DFT results

* LaSb3Se6 (P21/m): DFT-HSE06 conventional cell volume 602.2 Å³, number of formula units Z 2
* orthorhombic Mn₃MoNbP₅ (C222₁): r2SCAN+rVV10 conventional cell volume (Z = 4) 586.4 Å³, volume per atom 14.66 Å³
* monoclinic Ag₂Cs₅F₈ (C2/m): DFT-PBE conventional cell volume 845.1 Å³, number of atoms in the cell 30, volume per atom 28.17 Å³
* rhombohedral Ba₄HIN₂ (R3̄m): PET-OMat-S (machine-learned potential) conventional cell volume (hexagonal axes, Z = 3) 688.9 Å³, volume per atom 28.70 Å³
* hexagonal AsHfRh (P6̄2m): DFT-r2SCAN conventional cell volume 146.6 Å³, number of atoms in the cell 9
* hexagonal PdPt (P6̄m2): DFT-PBEsol conventional cell volume 29.63 Å³, number of formula units Z 1
* LuZnBe(PO4)F4 (I-4m2): DFT-r2SCAN conventional cell volume 261.4 Å³, number of formula units Z 2
* monoclinic AgO₃Te (P2₁/m): DFT-r2SCAN conventional cell volume (20 atoms) 275.6 Å³
* CaGaSiH (P3m1): DFT-r2SCAN conventional cell volume 68.12 Å³, number of atoms in the cell 4, volume per atom 17.03 Å³
* ScFeSi (I4/mmm): DFT-r2SCAN conventional cell volume 190.0 Å³, number of formula units Z 4
* orthorhombic O₆PbSrTiZr (Pmm2): DFT-PBE conventional cell volume (10 atoms) 138.9 Å³
* monoclinic CsCuHfSeTe₂ (P2₁/m): r2SCAN+rVV10 conventional cell volume (12 atoms) 361.6 Å³
* monoclinic I₄Nb (Cc): r2SCAN+rVV10 conventional cell volume 1427 Å³, number of atoms in the cell 40, volume per atom 35.68 Å³
* orthorhombic Al₆Ba₂BiSb (Amm2): DFT-r2SCAN conventional cell volume 529.8 Å³, number of formula units Z 2
* cubic KSi (P4̄3n): DFT-r2SCAN conventional cell volume (64 atoms) 2011 Å³, volume per atom 31.42 Å³
* NaCa5Cr4Si5O20(AsO4) (I-4c2): r2SCAN+U conventional cell volume (160 atoms) 1742 Å³
* Pt3ZrTeSe7 (P3m1): rev-vdW-DF2 conventional cell volume (Z = 1) 270.0 Å³, volume per atom 22.50 Å³
* monoclinic HfN₆Nb₅ (C2/m): MACE-MPA-0 (machine-learned potential) conventional cell volume 269.1 Å³, number of atoms in the cell 24, volume per atom 11.21 Å³
* D022 NbAl3 (I4/mmm): SCAN conventional cell volume 125.4 Å³, number of formula units Z 2
* NbVRu (Cm): DFT-HSE06 conventional cell volume (6 atoms) 88.26 Å³
* tetragonal CaGeS₄Tl₂ (I4̄2m): DFT-r2SCAN conventional cell volume (16 atoms) 412.8 Å³
* monoclinic MgSSeTe₄Zn₅ (Pm): DFT-HSE06 conventional cell volume 323.7 Å³, number of atoms in the cell 12
* monoclinic AuCl₄Li (C2/c): DFT-r2SCAN conventional cell volume 604.8 Å³, number of atoms in the cell 24
* monoclinic Hg₂SSe (C2/m): r2SCANh+SOC conventional cell volume 399.9 Å³, number of atoms in the cell 16
* monoclinic HfNbPt₂S₈ (P2/m): rev-vdW-DF2 conventional cell volume 238.9 Å³, number of formula units Z 1, volume per atom 19.91 Å³
* cubic elpasolite F₆KRb₂V: WC conventional cell volume 691.7 Å³, number of atoms in the cell 40
* ZrGeO4 (Cmmm): DFT-PBE conventional cell volume (12 atoms) 137.6 Å³
* trigonal P₂Sn₂Te₅ (P3̄m1): sX-LDA conventional cell volume (Z = 1) 243.7 Å³
* LaNiAl4Ge2 (R-3m): HISS+SOC conventional cell volume (hexagonal axes, 24 atoms) 463.6 Å³, volume per atom 19.32 Å³
* orthorhombic La₂NNi₂O₃ (Fmmm): r2SCAN+rVV10 conventional cell volume 415.2 Å³, number of atoms in the cell 32
* cubic Ba₈BiO₂₄Sb₄Y₃ (Pm3̄m): r2SCAN+rVV10 conventional cell volume 603.6 Å³, number of atoms in the cell 40
* rhombohedral BaHfO₆Y₂ (R32): MACE-MPA-0 (machine-learned potential) conventional cell volume (hexagonal axes, 30 atoms) 470.9 Å³, volume per atom 15.70 Å³